Rh₂Nb [P6₃/mmc] by DFT (PBEsol) → enthalpy of formation -0.2 eV atom⁻¹
InCdPSe [R3m], V_Se defect by r2SCAN+rVV10 with HSE06 band edges → (+2/0) CTL above the VBM 0.62 eV, (+2/0) CTL below the CBM 0.74 eV
La₂Ge₉ [Pmmn] by r2SCAN meta-GGA → La 5d projected DOS at the Fermi level (states/eV per La atom) 0.35, La 4f projected DOS at the Fermi level (states/eV per La atom) 0.11, Ge 4s projected DOS at the Fermi level (states/eV per Ge atom) 0.038, Ge 4p projected DOS at the Fermi level (states/eV per Ge atom) 0.22
HfRhSr₂O₆ [Fm3̄m] by r2SCAN meta-GGA → N(EF) including spin-orbit coupling 0.34 per eV per atom